DFT results

Hf2ZnC (space group No. 194) was studied in BEEF-vdW, where its unit cell volume (Z = 2) equals 132.7 Å³.
Within r2SCAN, rhombohedral Sb (space group No. 166) is found to have a volume of the conventional unit cell (hexagonal axes) of 190.4 Å³ and a number of atoms in the cell of 6.
Within PBEsol, Pd4Se (space group No. 114) is found to have a unit-cell volume of 153.5 Å³, a number of atoms in the cell of 10 and a volume per atom of 15.35 Å³.
CsRb3Cd2Sn2Te8 (space group P222) was studied in r2SCAN, where its cell volume V equals 611.8 Å³, its number of formula units Z equals 1 and its volume per atom equals 38.24 Å³.
Within LDA, rock salt GaN (space group No. 225) is found to have a unit cell volume (Z = 4) of 74.28 Å³.
Within r2SCAN, KNaSb2S4 (space group No. 1) is found to have a volume of the unit cell of 451.7 Å³ and a number of atoms in the cell of 16.
Within rev-vdW-DF2, BiSn5Se6 (space group P21/m) is found to have a volume of the unit cell (Z = 2) of 655.2 Å³.
Sc2InAl (space group No. 123) was studied in PET-MAD-S 1.6 (machine-learned potential), where its unit-cell volume (4 atoms) equals 83.35 Å³.
HfZrGe2O8 (space group No. 3) was studied in r2SCAN, where its cell volume V (12 atoms) equals 128.8 Å³ and its volume per atom equals 10.73 Å³.
Within r2SCAN, SrCaMg2Si2 (space group No. 11) is found to have a conventional cell volume of 288.1 Å³, a number of formula units Z of 2 and a volume per atom of 24.01 Å³.
CrFe5 (space group C2/m) was studied in r2SCAN, where its unit cell volume (Z = 2) equals 142.2 Å³ and its volume per atom equals 11.85 Å³.
Within r2SCAN, VIr2Zn (space group No. 123) is found to have a unit cell volume (Z = 1) of 54.70 Å³.
Within PBE, Ba2HfO4 (space group No. 139) is found to have a unit cell volume of 239.5 Å³ and a number of formula units Z of 2.
Within r2SCAN, chalcopyrite CdSnAs2 (space group I-42d) is found to have a cell volume V of 454.5 Å³ and a number of formula units Z of 4.
Within r²SCAN+rVV10, AlGe2As (space group No. 25) is found to have a volume of the unit cell (12 atoms) of 273.6 Å³.
Pt3Cd2 (space group No. 164) was studied in MS0, where its unit-cell volume (Z = 1) equals 80.83 Å³.
Within LDA, ZrSnS2Te2 (space group No. 156) is found to have a conventional cell volume (Z = 1) of 152.5 Å³.
Within LDA, Ca6Zn5Sn (space group Immm) is found to have a volume of the conventional unit cell of 547.3 Å³ and a number of atoms in the cell of 24.
Within HSEsol, Laves phase RbBi2 is found to have a volume of the unit cell of 862.1 Å³, a number of atoms in the cell of 24 and a volume per atom of 35.92 Å³.
AuCdAlTe3 (space group No. 8) was studied in PBEsol, where its unit cell volume equals 372.9 Å³ and its number of formula units Z equals 2.
ScInN2 (space group No. 123) was studied in r2SCAN, where its unit-cell volume equals 48.47 Å³, its number of formula units Z equals 1 and its volume per atom equals 12.12 Å³.
W3V (space group No. 225) was studied in PBEsol, where its conventional cell volume equals 239.7 Å³, its number of atoms in the cell equals 16 and its volume per atom equals 14.98 Å³.
Within PBE, GaAlO3 (space group No. 8) is found to have a unit-cell volume (Z = 4) of 206.4 Å³.
Within r²SCAN+D3(BJ), 1T-NbSe2 (space group P-3m1) is found to have a volume of the unit cell of 65.35 Å³ and a number of formula units Z of 1.